First-principles data

r2SCAN+rVV10 run on SrSnS3 (R-3) finished: formation energy = -1.24 eV per atom
r2SCAN run on KLa5S8 (I-4) finished: electron density of states mass = 0.88 m_e, effective density of conduction states at 300 K = 2.1e+19 per cm³, distance to the next conduction band = 0.13 eV, hole mass = 1.4 m_e, hole density of states mass = 4.2 m_e, effective density of valence states at 300 K = 2.2e+20 per cm³
r2SCAN run on BaSr3In3 (R-3m) finished: quadrupole coupling size (Sr) = 35.6 MHz, highest NQR line (Sr) = 5.92 MHz, field gradient Vzz (In) = -14.6 ×10²¹ V/m², field gradient's asymmetry (In) = 0.10, quadrupole coupling size (In) = 272 MHz, highest NQR line (In) = 45.3 MHz
r2SCAN run on Na2TcF6 (P-3m1) finished: magnetic moment = 0.00 μB per atom
r2SCAN run on Ca2Cu2ZrS5 (C2/m) finished: distance to the next valence band = 0.07 eV
r2SCAN+rVV10 run on Y2BrCl2 (C2/m) finished: hole mass (along a) = 2.3 m_e, hole mass (along b) = 3.3 m_e
HSE06 run on amorphous TeO2, Cl on O's site, mean over sites (remark: this method missed its lab check; a learned potential made the glass; only 2 of 6 sites gave a value) finished: vertical level above valence band (charge -1 to 0) = 0.72 eV, vertical level below conduction band (charge -1 to 0) = 3.23 eV
HISS run on In7As3Sb4 (C2/m), Sn-for-In substitution (next to 1 As and 5 Sb), 1/21 substitution (remark: doubtful: the cells may differ in a second way, such as a distortion that only some of them made, so their differences needn't come from the stated change) finished: density of states within about 0.4 eV of the Fermi level = 0.338 states/eV per atom